DFT results

Cu2ZnTiTe4 (space group P-42m) (temperature: 600, bands: hse06, carriers: holes, doping: 19) was studied in strained cells' stresses (r²SCAN), where its longitudinal modulus used as AMSET input equals 58 GPa.
Within strained cells' stresses (r²SCAN), tetragonal palladium gallium telluride PdGa2Te4 (space group I4/m, tetragonal) (temperature: 600, bands: hse06, carriers: electrons, doping: 19) is found to have a longitudinal modulus used as AMSET input of 51 GPa.
Within strained cells' stresses (r²SCAN+rVV10), PoSe2 (space group P-3m1) (temperature: 600, bands: hse06, carriers: holes, doping: 19) is found to have a longitudinal modulus used as AMSET input of 53 GPa.
Within strained cells' stresses (r²SCAN+rVV10), monoclinic diindium triselenide (space group Cc, monoclinic) (temperature: 600, bands: hse06, carriers: electrons, doping: 19) is found to have a longitudinal modulus used as AMSET input of 54 GPa.
rock-salt rubidium bromide (space group Fm-3m, cubic) was studied in strained cells' stresses (r²SCAN), where its longitudinal modulus used as AMSET input equals 23 GPa.
rhombohedral sodium indium selenide NaInSe2 (space group R-3m, rhombohedral) was studied in strained cells' stresses (r²SCAN+rVV10), where its longitudinal modulus used as AMSET input equals 84 GPa.
Within strained cells' stresses (r²SCAN), In2S3 (space group R-3c) (temperature: 300, bands: hse06, carriers: holes, doping: 19) is found to have a longitudinal modulus used as AMSET input of 120 GPa.
hexagonal zirconium dibromide (space group P63/mmc, hexagonal) (temperature: 900, bands: hse06, carriers: holes, doping: 19) was studied in strained cells' stresses (r²SCAN), where its longitudinal modulus used as AMSET input equals 46 GPa.
Within strained cells' stresses (r²SCAN), trigonal cesium silver sulfide CsAg3S2 (space group P-3m1, trigonal) (temperature: 900, bands: hse06, carriers: holes, doping: 19) is found to have a longitudinal modulus used as AMSET input of 22 GPa.
orthorhombic yttrium tungsten boride YWB4 (space group Pbam, orthorhombic) was studied in strained cells' stresses (r²SCAN), where its longitudinal modulus used as AMSET input equals 503 GPa.